DFT results

| compound | method | remark | Allen-Feldman thermal conductivity at 300 K [W/(m K)] | thermal diffusivity at 300 K [mm²/s] |
|---|---|---|---|---|
| amorphous In$_{0.66}$Sn$_{0.23}$Zr$_{0.11}$O$_{1.67}$ | r2SCAN+rVV10 | a learned potential made the glass; this method failed its lab check; its conductivities tend to be low | 0.827 | 0.333 |